First-principles data

Calculations on rhombohedral NaCa3RuO6 in R-3c with Boltzmann equation in r2SCAN (remark: without scattering by spins) yield a r2SCAN Boltzmann-transport lattice thermal conductivity anisotropy (highest/lowest direction) at 300 K of 1.26, a smallest principal value of the lattice thermal conductivity tensor at 300 K from the Boltzmann transport equation with r²SCAN of 4.33 W/m-K and a Tr(κ_L)/3 (r2SCAN, T = 300 K) of 4.71 W/m-K.